Q: What does LDA give for Pb substituting for In (site 2 of 2) in In3BiTe4 (space group Pmmn) (1 in 12)?
A: The D(E) averaged from about 0.4 eV below to about 0.4 eV above EF is 0.453 states/eV per atom.

Task: estimate the r2SCAN with HSE06 band edges result for Mg_Cu in ZrCu₂Na₂S₄ (space group C2/m) (Δμ at the growth limit of lowest defect ΔHf) (remark: further charges may be stable).
Answer: defect formation energy at the valence band maximum (q = +1) 0.47 eV

Q: What does r2SCAN give for Li2USeS2 (space group C2/m)?
A: The atomic volume is 21.1 Å³/atom.

Q: What does r2SCAN+U give for NiCuLa₂O₅ (space group P2/c)?
A: The maximum on-site magnetic moment is 1.56 μ_B, the net magnetization is 0.00 T and the min(E_non-FM) − EFM is -127 meV per magnetic atom.

Task: estimate the r2SCAN result for NiCoZr₆ (space group Amm2).
Answer: interband imaginary permittivity ε″ at 3 eV 16 and interband imaginary permittivity ε″ at 5 eV 9.2

Task: estimate the PBEsol result for InAg₂SbSe₄ (space group Ama2).
Answer: enthalpy of formation -0.17 eV atom⁻¹

Task: estimate the PBEsol+DMFT at 600 K with a fixed double counting result for Ga₂Fe₅Si (space group C2/m) (double counting: fixed, bands: pbesol, kelvin: 600).
Answer: DMFT magnetic-ion character of the band-edge states (lesser of the two edge values, 0 if there is no gap or a broad band defines it) 0.00 % and mean long-time local moment on iron in dynamical mean-field theory 1.56 μ_B

Task: estimate the PET-MAD-S 1.6+D3(BJ) (machine-learned potential) result for ordered Mg₀.₂₅Cd₀.₂₅Hg₀.₅Te (space group I4̄2m).
Answer: B0 40 GPa

Q: What does r2SCAN give for the 193Ir Mössbauer spectrum of Ca2ScIr4Ge3 (space group P-4m2)?
A: The mean isomer shift δ with respect to metallic iridium is 0.41 mm/s.

Q: What does r2SCAN give for ZrPO₄ (space group Cm)?
A: The stiffness coefficient c44 is 47.0 GPa, the stiffness coefficient c55 is 41.0 GPa, the stiffness coefficient c66 is 48.7 GPa, the stiffness coefficient c15 is -5.6 GPa, the stiffness coefficient c25 is -20.0 GPa and the stiffness coefficient c35 is -29.7 GPa.

Q: What does r2SCAN+rVV10 give for β-W(111) on top of Pr₂O₂Se(0001)?
A: The shortest interfacial contact distance is 1.99 Å and the dipole-induced potential shift at the interface is 1.64 eV.

Q: What does r2SCAN give for Ag₆Pt₂Pd (space group C2/m)?
A: The atomic volume is 16.6 Å³/atom.

Task: estimate the r2SCAN with HSE06's shift result for amorphous Si₄₀Sb₂₂Te₃₈ (remark: a learned potential made the glass; this method failed a lab check: Tauc gap, between like materials).
Answer: theoretical Tauc gap 0.744 eV

Task: estimate the r2SCAN+rVV10 result for Pu₃Rb₂S₆ (space group C2/m).
Answer: hull distance 9 meV atom⁻¹, E_coh per atom 4.76 eV atom⁻¹, ρ 5.47 g/cc and formation energy per atom including spin-orbit coupling -1.913 eV atom⁻¹

Task: estimate the r2SCAN result for InPt₂Ba₅ (space group Immm).
Answer: enthalpy of formation -0.61 eV atom⁻¹

Q: What does r2SCAN give for Pt₅Rh₂Fe (space group Fmmm)?
A: The stiffness coefficient c11 is 401 GPa, the stiffness coefficient c12 is 191 GPa, the stiffness coefficient c13 is 139 GPa, the stiffness coefficient c22 is 337 GPa, the stiffness coefficient c23 is 199 GPa and the stiffness coefficient c33 is 412 GPa.

Q: What does r2SCAN give for GaY₃Se₄S₂ (space group P1) (remark: doubtful)?
A: The conduction-band effective mass is 0.79 m0.

Q: What does r2SCAN give for In₅CoLa (space group P4/mmm)?
A: The stiffness coefficient c11 is 117 GPa, the stiffness coefficient c12 is 34.0 GPa, the stiffness coefficient c13 is 38.5 GPa, the stiffness coefficient c33 is 121 GPa, the stiffness coefficient c44 is 31.2 GPa and the stiffness coefficient c66 is 45.5 GPa.

Q: What does r2SCAN give for PtNi₄Co (space group Imma)?
A: The N(EF) with SOC is 1.12 per eV per atom and the cohesion energy calculated with SO coupling is 4.64 eV atom⁻¹.

Q: What does HSE06 give for LaNaTe₂O₈ (space group I4̄)?
A: The theoretical VBM–CBM gap is 4.32 eV.

Task: estimate the r2SCAN+U result for MgW4O12 (space group P1) (remark: without LO-TO splitting).
Answer: maximum zone-center phonon frequency (no LO-TO splitting) 969 cm-1

Task: estimate the r2SCAN+rVV10 result for C16H26Cl2N2O16 (space group P-1).
Answer: hole effective mass at 3 degrees from the crystallographic a direction 2.2 m0 and mh* (15° from b*) 34 m0

Q: What does HSE06 give for Ni3AsP (space group P21/c)?
A: The theoretical VBM–CBM gap is 0.00 eV.

Q: What does r2SCAN+rVV10 give for HfAgRbTeSeS (space group P2₁/m)?
A: The N_4d(EF) of Ag in states/(eV·Ag atom) is 0.012, the N_5d(EF) of Hf in states/(eV·Hf atom) is 0.18, the N_5s(EF) of Te in states/(eV·Te atom) is 0.00, the N_5p(EF) of Te in states/(eV·Te atom) is 0.084, the N_4p(EF) of Se in states/(eV·Se atom) is 0.007 and the N_3p(EF) of S in states/(eV·S atom) is 0.017.

Task: estimate the SevenNet-0 (machine-learned potential) result for Al₅Rh₄Ta (space group P4/mmm).
Answer: lowest zone-center optical phonon frequency (negative if imaginary) 52.58 cm-1

Task: estimate the r2SCAN result for Au₃Ir₃RhLa₈ (space group R3̄m).
Answer: nearest-neighbour bond length d(La–Rh) 2.87 Å, nearest-neighbour bond length d(La–Ir) 2.90 Å and nearest-neighbour bond length d(La–Au) 3.17 Å

Q: What does r2SCAN give for Mn₆HfGe₆ (space group P6/mmm)?
A: The phonon free energy Fph(50 K) is 37 meV atom⁻¹, the phonon free energy Fph(100 K) is 34 meV atom⁻¹, the phonon free energy Fph(200 K) is 19 meV atom⁻¹, the phonon free energy Fph(298 K) is -6 meV atom⁻¹, the phonon free energy Fph(600 K) is -126 meV atom⁻¹ and the phonon free energy Fph(1000 K) is -343 meV atom⁻¹.

Task: estimate the HSE06 result for Vac_S in ordered ZnSe₀.₈S₀.₂ (space group R3m) (remark: further charges may be stable).
Answer: (0/2+) charge transition level above the VBM 1.36 eV, (0/2+) charge transition level below the CBM 1.09 eV, (2-/0) charge transition level above the VBM 2.43 eV and (2-/0) charge transition level below the CBM 0.03 eV

Q: What does r2SCAN give for Mn3SnB (space group Pm-3m)?
A: The G-modulus is 62 GPa and the modulus of elasticity in tension is 145 GPa.

Task: estimate the r2SCAN result for NaCu₂Se₂O₁₀H₂ (space group C2/m).
Answer: B/G ratio 1.94, longitudinal sound velocity 4.48 km/s, sound velocity vT (shear mode) 2.48 km/s, vm 2.76 km/s, characteristic Debye temperature Θ 365 K and glass limit of κ_lat 1.0 W/(m·K)

Q: What does r2SCAN give for Y2Pd3 (space group Cmce)?
A: The average interband contribution to Im(ε) in the 800–2500 nm range is 34.

Task: estimate the r2SCAN+U result for Mn₃Fe₂SbP₆O₂₄ (space group P1).
Answer: stiffness coefficient c11 232 GPa, stiffness coefficient c12 102 GPa, stiffness coefficient c13 101 GPa, stiffness coefficient c22 222 GPa, stiffness coefficient c23 108 GPa and stiffness coefficient c33 130 GPa